When MgAl3Si5 (space group P-43m) is calculated with time-dependent r²SCAN, the energy loss at the strongest EEL peak by time-dependent density functional theory is 15.2 eV.
We ran time-dependent r²SCAN on RhAl5 (space group #140) and found that its energy loss at the strongest EEL peak by time-dependent density functional theory is 16.6 eV.